First-principles data

According to r2SCAN, the Ta2Co3Si (10-10) surface (space group P6_3/mmc, hexagonal) (4.2 Å slab) has a WF of 4.17 eV.

According to r2SCAN, K2NiRh2Se6 (space group C2/m, monoclinic) has a density of states effective mass for electrons of 1.8 m0, a CB effective density of states at room temperature of 6e+19 per cm³, a ΔE to next CB of 0.18 eV, an effective mass (holes) of 3.9 m0, a density of states effective mass of holes of 8.8 m0 and an effective density of states in the valence band at room temperature of 6.5e+20 per cm³.